First-principles data

YAgTeSe [No. 35]
functional: r2SCAN+rVV10
highest lattice vibrational frequency: 222 cm-1
highest zone-centre LO frequency: 222 cm-1
average phonon frequency: 109 cm-1
first-moment Debye temperature: 209 K
width of the largest phonon bandgap: 0 cm-1
E_ZPE: 20.2 meV/atom

NaCuPuTe₃ [No. 63]
functional: r2SCAN+rVV10
atomic volume: 29 Å³/atom

LiTlZnS₂ [No. 119]
functional: r2SCANh
computed lowest direct bandgap: 2.69 eV
density: 5.46 g cm⁻³
decomposition energy (negative if stable): 37 meV/atom

In₂CN₂O₂ [No. 194]
functional: DFT (PBEsol)
elastic constant C33: 223.3 GPa
elastic constant C44: 12.81 GPa
νH: 0.434
vL (polycrystal): 5.391 km/s
vt (polycrystal): 1.838 km/s
elastic-constant Debye temperature TD: 268.5 K

ScBiO₂I₂ [No. 99]
functional: rVV10
elastic constant C11: 119.1 GPa
elastic constant C12: 39.26 GPa
elastic constant C13: 16.45 GPa
elastic constant C33: 38.32 GPa
elastic constant C44: -1.43 GPa

CsPrP₄O₁₂ [No. 4]
functional: r2SCAN meta-GGA
elastic constant C11: 95.5 GPa
elastic constant C12: 33.5 GPa
elastic constant C13: 26.4 GPa
elastic constant C22: 87.4 GPa
elastic constant C23: 32.2 GPa
elastic constant C33: 75.9 GPa

ordered InSe₀.₅S₀.₅ [No. 186], 2D sheet, 4 layers thick
functional: rVV10
cleaving energy: 0.3 J/m²

Sr₂CaBN₃ [No. 123], lanthanum-on-strontium substitution, under the most favorable growth conditions for the defect
functional: r2SCAN with HSE06 band edges
formation energy (charge +1, Fermi level at VBM): -0.85 eV
formation energy (charge 0, Fermi level at VBM): 0.84 eV

ScCuBi₂ [No. 129]
functional: r2SCAN meta-GGA
first-neighbor distance r(Cu–Bi): 2.73 Å
first-neighbor distance r(Bi–Bi): 3.13 Å
first-neighbor distance r(Sc–Cu): 3.14 Å

Y4IrAg3 [P4/mmm]
functional: r2SCAN meta-GGA
ρ × λ (worst axis): 14.1 ×10⁻¹⁶ Ω m²

BaAu₂ [No. 191], (101̄1) slab, terminated by Au over Ba
functional: r2SCAN meta-GGA
vacuum work function: 2.8 eV

La3WO6Cl3 [P63/m]
functional: r2SCAN meta-GGA
highest lattice vibrational frequency: 776 cm-1
average phonon frequency: 288 cm-1
first-moment Debye temperature: 552 K
width of the largest phonon bandgap: 102 cm-1
E_ZPE: 53.5 meV/atom
constant-volume specific heat (Cv, 298 K): 0.334 kJ/(kg K)

Sc₅Zn₄Al [No. 123], (1 0 1) slab, slab thickness = 9.7 Å
functional: r2SCAN+rVV10
surface formation energy: 1.8 J/m²

TlNbH₂Cl₈ [No. 2]
functional: r2SCAN+rVV10
atomic volume: 24 Å³/atom

Mg₂ZrPd [No. 123]
functional: DFT-LDA
remark: doubtful
avg. Fermi velocity vF: 3.609 10⁵ m/s

BiAs3 [Pmm2]
functional: r2SCAN+rVV10
plasma energy: 1.84 eV
RMS Fermi velocity: 5.95 ×10⁵ m/s
product of resistivity and mean free path: 95.0 ×10⁻¹⁶ Ω m²
min. plasma freq.: 1.27 eV
maximum plasma frequency: 2.47 eV
ρλ product along the best axis: 58.4 ×10⁻¹⁶ Ω m²

NiFeTi₃Mo₁₇S₃₉ [No. 1]
functional: r2SCAN meta-GGA
elastic shear modulus: 32 GPa
E-modulus: 80 GPa

YHfTiRh₃ [No. 139]
functional: r2SCAN meta-GGA
density: 9.924 g cm⁻³
avg. NN distance rNN: 2.737 Å
a: 4.475 Å
cell length c: 20.86 Å
average distance from Hf to its 8 nearest neighbors: 2.716 Å
average distance from Ti to its 8 nearest neighbors: 2.718 Å

Ba₃Mg₂ [No. 164]
functional: r2SCAN meta-GGA
EFG Vzz (Mg): 0.06 ×10²¹ V/m²
EFG asymmetry parameter η at the Mg site: 0.00
magnitude of CQ(Mg): 0.266 MHz
Mg NQR frequency ν_NQR (highest line): 0.080 MHz

Mg₂ZnNpO₆ [No. 146]
functional: r2SCAN+U
energy above the convex hull: 50 meV/atom
density: 6.50 g cm⁻³

glassy Si₀.₈Ca₀.₂O₁.₈
functional: r2SCAN+rVV10
remark: a learned potential made the glass
harmonic vibrational heat capacity per unit mass at 100 K: 0.277 kJ/(kg K)
harmonic vibrational heat capacity per unit mass at 150 K: 0.426 kJ/(kg K)
harmonic vibrational heat capacity per unit mass at 200 K: 0.548 kJ/(kg K)
harmonic vibrational heat capacity per unit mass at 250 K: 0.649 kJ/(kg K)
harmonic vibrational heat capacity per unit mass at 300 K: 0.732 kJ/(kg K)
harmonic vibrational heat capacity per unit mass at 400 K: 0.858 kJ/(kg K)

Mg(BC4N4)2·2H2O [I-42d]
functional: r2SCAN meta-GGA
non-SOC r2SCAN band gap: 5.84 eV

Al₂S₂Se [No. 12], 2D sheet, 1L
functional: HSE06+D3
computed minimum vertical band gap: 3.698 eV

MgMn₃TiO₈ [No. 12]
functional: r2SCAN+U
bulk elastic modulus: 103 GPa